DFT results

Crystal; Space group; System; Functional; Result; experiment
gallium antimonide (GaSb); -; -; PBEsol; "length of lattice vector a 6.113 Å; D_calc 5.568 g/cm^3; mean NN distance 2.647 Å; average bond length from Ga to its 4 closest atoms 2.647 Å"; a = 6.09 Å (cubic, single crystal), density = 5.61 g/cm³ (cubic)
Li2TlGe; Fm-3m, cubic; -; r²SCAN; "D_calc 6.76 g/cm^3; energy relative to competing phases 75 meV per atom; cohesive energy 2.49 eV atom⁻¹; D(E_F) 0.27 per eV per atom"; -
cubic K2LiAlF6; -; -; r²SCAN; "optical dielectric constant 2.03; lowest optical phonon frequency at Γ 125 cm⁻¹; highest phonon frequency at Γ with the non-analytical term correction 653 cm⁻¹"; -
ordered PbS0.5Se0.5; P3m1, trigonal; -; revPBE; average electron effective mass 0.19 m0; -
Fe2UO6; P21/c; -; r²SCAN; volume 12.9 A^3/atom; -
AlB2-type VB2; P6/mmm; -; r²SCAN; "density of states within about 0.2 eV of the Fermi energy 0.379 states/eV per atom; Fermi velocity averaged over the Fermi surface 5.147 10⁵ m/s; G_Hill 256.3 GPa; polycrystalline Young's modulus (Hill) 596.7 GPa; elastic constant C11 718.8 GPa; elastic constant C12 122.3 GPa"; Young's modulus = 510 GPa
boron phosphide (BP); P63/mmc, hexagonal; nanosheet, 2 layers; r²SCAN; VBM depth below vacuum 5.33 eV; -
HgZnCr2O8; Pm, monoclinic; -; r²SCAN+rVV10; volume 12.5 A^3/atom; -